Calculations on CsCl-type LiHg (Pm-3m) with AM05 yield a unit cell volume of 35.31 Å³, a number of atoms in the cell of 2 and a volume per atom of 17.66 Å³.